Within DFT-r2SCAN, IrMo2B2 (P4/mbm, #127) is found to have an energy above hull of 57 meV/atom, a cohesive energy of 6.57 eV/atom, a states at Fermi level of 0.37 per eV per atom, an unenhanced Sommerfeld coefficient of 4.35 mJ/(mol K²), a density of 11.99 g/cm³ and a formation energy with spin-orbit coupling of -0.413 eV/atom.
Within DFT-r2SCAN, V2Nb (Fd-3m, #227) is found to have an energy above hull of 14 meV/atom, a cohesive energy of 5.31 eV/atom, a states at Fermi level of 1.80 per eV per atom, an unenhanced Sommerfeld coefficient of 12.75 mJ/(mol K²) and a density of 7.15 g/cm³.
Within DFT-r2SCAN, Y11Mg9Cu4 (Cmmm) is found to have an energy above hull of 6 meV/atom, a cohesive energy of 3.34 eV/atom, a states at Fermi level of 0.83 per eV per atom, an unenhanced Sommerfeld coefficient of 47.0 mJ/(mol K²) and a density of 3.99 g/cm³.
Within DFT-r2SCAN, Sc3RhC4 (Immm) is found to have an energy above hull of 0.0 meV/atom, a cohesive energy of 6.61 eV/atom, a states at Fermi level of 0.31 per eV per atom, an unenhanced Sommerfeld coefficient of 5.76 mJ/(mol K²) and a density of 5.12 g/cm³.
Within DFT-r2SCAN, Mn3U2Si5 (P4/mnc, #128) is found to have an energy above hull of 0.0 meV/atom, a cohesive energy of 4.83 eV/atom, a states at Fermi level of 0.74 per eV per atom, an unenhanced Sommerfeld coefficient of 17.5 mJ/(mol K²), a density of 8.40 g/cm³ and a formation energy with spin-orbit coupling of -0.449 eV/atom. As measured, Mn3U2Si5 (P4/mnc) has a density of 8.45 g/cm³ (tetragonal, directly measured, not X-ray).
NiCu2SbS4 (I-42m, #121) was studied in DFT-r2SCAN, where its energy above hull equals 95 meV/atom, its cohesive energy equals 3.64 eV/atom, its states at Fermi level equals 0.30 per eV per atom, its unenhanced Sommerfeld coefficient equals 5.76 mJ/(mol K²), its density equals 4.70 g/cm³ and its formation energy with spin-orbit coupling equals -0.286 eV/atom.
Within DFT-r2SCAN, Al9Fe3Ca2 (C2/c, #15) is found to have an energy above hull of 97 meV/atom, a cohesive energy of 3.82 eV/atom, a states at Fermi level of 0.48 per eV per atom, an unenhanced Sommerfeld coefficient of 15.8 mJ/(mol K²) and a density of 3.47 g/cm³.
Within DFT-r2SCAN, Y2HfAu6 (C2/m) is found to have an energy above hull of 88 meV/atom, a cohesive energy of 4.63 eV/atom, a states at Fermi level of 0.37 per eV per atom, an unenhanced Sommerfeld coefficient of 7.92 mJ/(mol K²), a density of 13.97 g/cm³ and a formation energy with spin-orbit coupling of -0.739 eV/atom.